{"formula": "tetragonal ZnAu2O4", "sg": "I4_1/amd", "xc": "DFT-r2SCAN", "Zn–O nearest-neighbor distance [Å]": 1.95, "Au–O nearest-neighbor distance [Å]": 2.00}
{"formula": "monoclinic Y4AsTeSe2", "sg": "P2/m", "xc": "r2SCAN+rVV10", "ε_2^inter(3 eV)": 3.9, "ε_2^inter(5 eV)": 8.5}
{"formula": "CH3OSCl", "sg": "P21/c", "xc": "r2SCAN+rVV10 shifted to the HSE06 gap", "absorption threshold for vertical transitions at α = 1 μm⁻¹ [eV]": 3.33, "theoretical offset of the absorption onset above the band gap [eV]": 0.01, "absorption threshold for vertical transitions at α = 10 μm⁻¹ [eV]": 3.81, "optical absorption coefficient for vertical transitions at a wavelength of 589 nm [per μm]": 0.00, "maximum theoretical PV efficiency for a 0.5-micrometer-thick absorber (direct absorption only) [%]": 2.0}
{"formula": "monoclinic Ca2Mg3Ni2", "sg": "C2/m", "xc": "DFT-r2SCAN", "unscreened Drude plasma energy [eV]": 4.42, "unscreened plasma energy (minimum over polarisation directions) [eV]": 4.11, "energy of the lowest plasmon mode [eV]": 10.35, "localized surface plasmon resonance quality factor −ε_1/ε_2 at 633 nm": 0.58, "solar absorptivity of the opaque material [%]": 32, "T_lum (film thickness 10 nm) [%]": 31}
{"formula": "tetragonal YNiP2", "sg": "I-4m2", "xc": "DFT-r2SCAN", "principal component of the electric field gradient at the phosphorus site [×10²¹ V/m²]": 6.91, "asymmetry parameter of the electric field gradient at P": 0.14}
{"formula": "amorphous Si58Nb30Zr7Ti5 oxide", "xc": "r2SCAN+rVV10", "remark": "a learned potential made the glass; this method failed its lab check; its conductivities tend to be low", "AF thermal conductivity at room temperature [W m⁻¹ K⁻¹]": 0.757, "thermal diffusivity a (T = 300 K) [mm²/s]": 0.402}
{"formula": "monoclinic LaTi3O7", "sg": "P2_1/m", "xc": "r2SCAN+U", "formation energy per atom [eV atom⁻¹]": -3.44}
{"formula": "cubic Rb2BiNpO6", "sg": "Fm-3m", "xc": "DFT-r2SCAN", "formation energy per atom [eV atom⁻¹]": -2.19}
{"formula": "cubic NbRhCu4", "sg": "F-43m", "case": "under 6 GPa pressure", "xc": "DFT-r2SCAN", "remark": "without LO-TO splitting", "top zone-centre optical mode [cm-1]": 408}
{"formula": "CsBeCrSe3", "sg": "Cmcm", "xc": "r2SCAN+rVV10", "√⟨u_a²⟩ of Cr at 298 K [Å]": 0.081, "rms displacement of Cr along the b axis at 298 K [Å]": 0.097, "u_rms,∥c(Cr, 298 K) [Å]": 0.084, "√⟨u_a²⟩ of Se at 298 K [Å]": 0.092, "rms displacement of Se along the b axis at 298 K [Å]": 0.096, "u_rms,∥c(Se, 298 K) [Å]": 0.089}
{"formula": "trigonal Pb3SSe2", "sg": "P-3m1", "xc": "DFT-HSE06", "theoretical band gap [eV]": 0.83}
{"formula": "C7H4O3S", "sg": "P21/c", "xc": "r2SCAN+rVV10", "E_hull [meV per atom]": 222, "cohesion energy [eV atom⁻¹]": 5.34, "density [g cm⁻³]": 1.74}
{"formula": "HfRhSi", "sg": "Pnma", "xc": "DFT-r2SCAN", "real dielectric function ε_1(633 nm)": 6.1, "imaginary part of the dielectric constant at a wavelength of 633 nm": 23}
{"formula": "tetragonal La2ZrIrP2O2", "sg": "P-4m2", "xc": "DFT-r2SCAN", "Ir 5d electron count per atom (filled states)": 8.0, "occupied Ir 5d band centre relative to E_F [eV]": -2.98, "P 3p electron count per atom (filled states)": 3.7, "occupied P 3p band centre relative to E_F [eV]": -3.56, "O 2p electron count per atom (filled states)": 4.7, "occupied O 2p band centre relative to E_F [eV]": -4.01}
{"formula": "tetragonal LaPdCuAs2", "sg": "I-4m2", "xc": "DFT-r2SCAN", "average interband ε₂ between 800 and 2500 nm": 30}
{"formula": "Fm-3m GeTe(110) on I4/mcm Ba3SiO5(112)", "xc": "r2SCAN+rVV10 with HSE06 band edges", "valence-band offset (GeTe minus Ba3SiO5) [eV]": 0.79, "conduction-band offset (GeTe minus Ba3SiO5) [eV]": -3.87}
{"formula": "hexagonal Gd2Zn6Ge3", "sg": "P-62m", "xc": "DFT-r2SCAN", "shear modulus G [GPa]": 57.4, "tensile modulus [GPa]": 141, "Poisson's ratio σ": 0.23, "density [g cm⁻³]": 7.76, "bulk modulus B [GPa]": 87.5, "universal anisotropy index A^U": 0.00}
{"formula": "monoclinic SrAg2SiSe2S2", "sg": "C2", "case": "electrons in the conduction band", "xc": "r2SCAN with spin–orbit coupling", "remark": "The undoped crystal's own electrons and holes change the coefficient by 10 μV/K or more up to 10¹⁸ per cm³ at 900 K, and the second set's often at heavier doping and lower temperature too. Those values hang on the gap, and on giving electrons and holes the same relaxation time. r2SCAN usually makes a gap too narrow. HSE06 gives these bands a gap of 1.35 eV", "highest power factor normalised by the relaxation time at 600 K with a Seebeck coefficient of magnitude no less than 100 microvolts per K [×10¹⁰ W/(m K² s)]": 6.1, "highest power factor normalised by the relaxation time at 900 K with a Seebeck coefficient of magnitude no less than 100 microvolts per K [×10¹⁰ W/(m K² s)]": 14}
{"formula": "cubic Ra2LaMoO6", "sg": "Fm-3m", "xc": "DFT-PBEsol", "density [g cm⁻³]": 8.091, "average nearest-neighbor distance [Å]": 2.218, "a [Å]": 8.630, "average nearest-neighbor distance at the 6-coordinate La site [Å]": 2.356}
{"formula": "Bi1.5Sb0.5S3", "sg": "Pnma", "case": "disordered solid solution", "xc": "DFT-HSE06", "theoretical band gap [eV]": 1.94}
{"formula": "monoclinic NiAuZn3", "sg": "P2_1/m", "xc": "DFT-r2SCAN", "plasma energy ħω_p [eV]": 6.04, "√⟨v_F²⟩ [×10⁵ m/s]": 8.32, "interconnect figure of merit ρλ [×10⁻¹⁶ Ω m²]": 11.7, "plasma frequency along the direction where it is lowest [eV]": 5.00, "ω_p,max [eV]": 6.79, "ρλ along the most favorable axis [×10⁻¹⁶ Ω m²]": 9.76}
{"formula": "orthorhombic Co2ZnIn", "sg": "Pmmm", "xc": "DFT-r2SCAN", "volume-specific absorption cross-section σ_abs/V of a small sphere in H₂O (400–700 nm) [μm²/μm³]": 16, "volume-specific absorption cross-section σ_abs/V of a small sphere in H₂O (700–1350 nm) [μm²/μm³]": 10}
{"formula": "triclinic ZnGa2Te2Se2", "sg": "P1", "xc": "r2SCAN+rVV10", "Pugh's ductility index (B/G)": 1.66, "longitudinal wave velocity [km/s]": 3.71, "S-wave velocity V_S [km/s]": 2.14, "Debye sound velocity v_D [km/s]": 2.38, "θ_D [K]": 237, "minimum lattice thermal conductivity [W m⁻¹ K⁻¹]": 0.50}
{"formula": "cubic Co3Zn", "sg": "Pm-3m", "case": "double counting: fixed, bands: r2scan, kelvin: 600", "xc": "r2SCAN+DMFT at 600 K with a fixed double counting, paramagnetic", "energy gap from paramagnetic DMFT [eV]": 0.0, "DMFT long-time local moment along one axis in the paramagnetic state, maximum over sites [Bohr magnetons]": 0.58, "maximum root-mean-square z component of the instantaneous local moment in DMFT [Bohr magnetons]": 1.49}
{"formula": "orthorhombic RaNiF4", "sg": "Cmc2_1", "xc": "DFT-HSE06", "largest magnitude of the magnetisation integrated over one Ni-centred atomic sphere [Bohr magnetons]": 1.73}
{"formula": "trigonal Rb2KAs2Cl9", "sg": "P321", "xc": "r2SCAN+rVV10", "E_hull [meV per atom]": 1, "cohesion energy [eV atom⁻¹]": 3.00, "density [g cm⁻³]": 2.94}
{"formula": "cubic Sc4CoPd3Sb4", "sg": "P-43m", "xc": "DFT-r2SCAN", "shear modulus G [GPa]": 52, "tensile modulus [GPa]": 134}
{"formula": "(NH4)2CrF6", "sg": "P-3m1", "xc": "DFT-HSE06", "theoretical band gap [eV]": 3.17}
{"formula": "Ba3As14", "sg": "P21/c", "case": "P on As's site, site 4e at 0.34 0.72 0.72, in the growth that favours it most", "xc": "r2SCAN+rVV10 with HSE06 band edges", "remark": "further charges may be stable", "defect formation energy at mid-gap [eV]": 0.05}
{"formula": "triclinic PtP2O7", "sg": "P-1", "xc": "DFT-r2SCAN", "theoretical lowest direct bandgap including spin-orbit interaction [eV]": 2.11}
{"formula": "monoclinic MgNiSi2", "sg": "P2_1/m", "xc": "DFT-r2SCAN", "Fermi-level DOS projected onto Ni 3d orbitals (per eV per Ni atom)": 0.35, "Fermi-level DOS projected onto Si 3p orbitals (per eV per Si atom)": 0.28}
{"formula": "tetragonal K2UO4", "sg": "I4/mmm", "case": "vacant oxygen site (VO), on the 4e position, fractional coordinates 0, 0, 0.15", "xc": "DFT-HSE06", "remark": "further charges may be stable", "transition level ε(+/2+) measured from the VBM [eV]": 1.85, "transition level ε(+/2+) measured down from the CBM [eV]": 2.07, "transition level ε(0/+) measured from the VBM [eV]": 3.07, "transition level ε(0/+) measured down from the CBM [eV]": 0.85}